Calculated properties

MnPtO3 in R-3 / r2SCAN / volume: 11.3 Å³/atom